First-principles data

Calculations on a substitutionally disordered alloy of Cd0.5Mg0.5GeAs2 [I-42d, No. 122] with r2SCAN+rVV10 yield a ΔH_mix of -0.3 meV per atom, an interaction parameter Ω of -0.005 eV per shared site, a theoretical density of 4.90 g/cc and a (V − V_Vegard)/V_Vegard of 0.0 %.
Calculations on Fr2UTe3 [C2/m, No. 12] with r2SCAN+rVV10 yield a shortest U–Te bond length of 3.10 angstrom and a shortest Fr–Te bond length of 3.65 angstrom.
With r2SCAN, we obtain for Sm6TcO12 [R-3, No. 148] a ΔE_f of -3.30 eV atom⁻¹.
With r2SCAN+rVV10, we obtain for non-crystalline Si-Sr-O-N (cation ratio Si:Sr = 81:19, N/(N+O) = 0.38) (remark: a learned potential made the glass) a mass per unit volume of 3.08 g/cc.